HSE06 with spin–orbit coupling run on tetragonal TlInTe2 (space group I4/mcm, No. 140) finished: undoped Seebeck coefficient with scattering by density of states (600 K) = 280 μV/K, undoped Seebeck coefficient with scattering by density of states (900 K) = 179 μV/K
HSE06 with spin–orbit coupling run on K3BaCu7S6 (space group C2/m, No. 12) finished: undoped Seebeck coefficient with scattering by density of states (600 K) = -637 μV/K, undoped Seebeck coefficient with scattering by density of states (900 K) = -506 μV/K
r2SCAN with spin–orbit coupling run on Hf2ZrNi4Bi4 (space group I-42m, No. 121) (remark: The undoped crystal's own electrons and holes change the coefficient by 10 μV/K or more up to 10¹⁸ per cm³ at 600 K and up to 10²⁰ at 900 K, and the second set's often at heavier doping and lower temperature too. Those values, of which some even have their sign reversed, hang on the gap, and on giving electrons and holes the same relaxation time. HSE06 gives these bands a gap of 0.63 eV) finished: undoped Seebeck coefficient with scattering by density of states (300 K) = -198 μV/K, undoped Seebeck coefficient with scattering by density of states (600 K) = -184 μV/K, undoped Seebeck coefficient with scattering by density of states (900 K) = -187 μV/K
r2SCAN with spin–orbit coupling run on KC6O3NH2Cl2 (space group P-1, No. 2) finished: undoped Seebeck coefficient with scattering by density of states (900 K) = 852 μV/K
r2SCAN with spin–orbit coupling run on Ba2In2O5 (space group P4/mmm, No. 123) (remark: The undoped crystal's own electrons and holes change the coefficient by 10 μV/K or more up to 10¹⁸ per cm³ at 600 K and up to 10¹⁹ at 900 K, and the second set's often at heavier doping and lower temperature too. Those values, of which some even have their sign reversed, hang on the gap, and on giving electrons and holes the same relaxation time. r2SCAN usually makes a gap too narrow. HSE06 gives these bands a gap of 1.45 eV) finished: undoped Seebeck coefficient with scattering by density of states (600 K) = -600 μV/K, undoped Seebeck coefficient with scattering by density of states (900 K) = -400 μV/K